{"formula": "In5GaN2Bi4", "sg": "C2", "xc": "r2SCAN", "mean distance from the N site to its 4 nearest neighbours [Å]": 2.132}